According to r2SCAN+DMFT at 600 K with a fixed double counting, cubic hafnium tantalum cobalt boride (Hf2TaCo20B6) in Fm-3m (double counting: fixed, bands: r2scan, kelvin: 600) has a resistivity change with the assumed scattering rate scaled by 0.1 of 38 % and a κ_el (DMFT, PM phase, T = 600 K) of 13.0 W/m·K.